Simulation summary

C12H12F4O8Zn (01-1) [P-1], top layer a half layer of H, then H, from the bulk band edges / r2SCAN+rVV10 / VBM depth below vacuum: 6.0 eV
CaCo5P3 [Cmcm] / r²SCAN / elastic modulus c44: 65.2 GPa / elastic modulus c55: 111 GPa / elastic modulus c66: 113 GPa
B20 RhSn, electrons in the conduction band / HSE06 + spin-orbit coupling / maximum PF/τ at 300 K: 1.8 ×10¹⁰ W/(m K² s) / maximum PF/τ at 600 K: 2.6 ×10¹⁰ W/(m K² s) / maximum PF/τ at 900 K: 3.1 ×10¹⁰ W/(m K² s)
Os5GaAl7 [I4mm] / r²SCAN / density ρ: 11.25 g/cm^3 / cohesive energy (E_coh): 5.78 eV/atom / DOS(EF): 0.212 per eV per atom
La2RuIr3P4 [P-4m2] / r²SCAN / Im ε_inter at ħω = 3 eV: 13 / Im ε_inter at ħω = 5 eV: 10
A15 wolfram, +1.2% biaxial strain in the (110) plane / HSE / theoretical energy gap: 0.0 eV [measured: unstrained W (β, Pm-3n): band gap 0 eV (a metal, no gap)]
Ga5PSb4 [Cm] / optB88-vdW (remark: doubtful: it includes the strain energy of another functional's geometry) / heat of formation: -0.2 eV/atom
fcc Ca [Fm-3m] / BLYP / bulk modulus K: 15 GPa [measured: bulk modulus 17.2 GPa (fcc, 298 K, annealed)]
BaH2TeO2F4 [Pmn21], Sb atom occupying a Te lattice site (Sb_{Te}), 1 in 4 / RS-DDH / theoretical energy gap between occupied and unoccupied states: 3.858 eV / total spin moment per cell: 1 μ_B / maximum local spin moment: 0.205 μ_B
terbium orthothiophosphate [I41/acd] / r²SCAN / electron effective mass: 1.80 m₀
MgBe3O4 [I-42m], (102) surface / r²SCAN / surface energy σ: 1.3 J m⁻²
EuPdAl4Si2 [P4/mmm] / r²SCAN / 5d orbital population per Eu atom (occupied states): 1.9 / centroid of the occupied Eu 5d PDOS (EF = 0): -3.89 eV / 4f orbital population per Eu atom (occupied states): 6.8 / centroid of the occupied Eu 4f PDOS (EF = 0): -0.73 eV / 4d orbital population per Pd atom (occupied states): 9.3 / centroid of the occupied Pd 4d PDOS (EF = 0): -5.00 eV
Ag2MnI4 [P-42m] / r2SCAN+U+rVV10 / energy above the convex hull: 53 meV atom⁻¹ / density ρ: 5.16 g/cm^3 / DFT+SOC formation energy: -0.450 eV/atom
La5Si3O13 [P63/m] / HSE / theoretical smallest direct gap: 0.84 eV
La2PdPt4As3 [P-4m2] / r²SCAN / La 5d PDOS at EF (states/eV/La atom): 0.48 / La 4f PDOS at EF (states/eV/La atom): 0.10 / Pd 4d PDOS at EF (states/eV/Pd atom): 0.32 / Pt 5d PDOS at EF (states/eV/Pt atom): 0.42 / As 4s PDOS at EF (states/eV/As atom): 0.052 / As 4p PDOS at EF (states/eV/As atom): 0.39
CsLiFe2I8 [P-3] / HSE / largest sphere-integrated Fe moment magnitude: 3.88 μ_B / largest sphere-integrated I moment magnitude: 0.13 μ_B
non-crystalline Ta2O5–HfO2–SiO2 (31.6 mol% Ta2O5, 52.6 mol% HfO2, 15.8 mol% SiO2) / r2SCAN+rVV10 (remark: a learned potential made the glass) / electronic contribution to the dielectric constant: 3.92 / static dielectric constant: 15.1
Cd3IrAu2 [P4/mmm] / HSE (remark: doubtful: it includes the strain energy of another functional's geometry) / heat of formation: -0.1 eV/atom
CoGa15Bi8P8 [C2] / r2SCAN+rVV10 / density ρ: 6.34 g/cm^3 / energy relative to the most stable decomposition products: 125 meV atom⁻¹ / cohesive energy (E_coh): 3.26 eV/atom / DOS(EF): 0.12 per eV per atom
bct In(101) on a hexagonal Ta4AlC3(0001) substrate / r2SCAN+rVV10 / ideal work of separation (W_sep): 3.07 J m⁻² / closest atomic contact across the interface: 2.96 angstrom / work function of In minus that of Ta4AlC3: -0.950 eV
SrYGa3O7 [Cmm2], mobile holes (h⁺) / r2SCAN + spin-orbit coupling / Seebeck coefficient at 300 K and a carrier concentration of 1e+18 cm⁻³: 724 μV K⁻¹ / Seebeck coefficient at 300 K and a carrier concentration of 1e+19 cm⁻³: 526 μV K⁻¹ / Seebeck coefficient at 300 K and a carrier concentration of 1e+20 cm⁻³: 330 μV K⁻¹ / Seebeck coefficient at 300 K and a carrier concentration of 1e+21 cm⁻³: 145 μV K⁻¹
NiAl2 [P-3m1] / HSE (remark: doubtful: it includes the strain energy of another functional's geometry) / heat of formation: -0.3 eV/atom
C12H12Cl2N4O4Pd [Cc] / r2SCAN+rVV10 / average Pd Bader charge: 0.69 e / average C Bader charge: 0.11 e / average O Bader charge: -0.50 e / average N Bader charge: -0.40 e / average H Bader charge: 0.23 e / average Cl Bader charge: -0.57 e
La2Ag2O2TeSe [P4mm], N atom occupying a Se lattice site (N_{Se}), in the growth that favours it most / r2SCAN with HSE06 band edges (remark: further charges may be stable) / formation energy (EF = Eg/2): 4.17 eV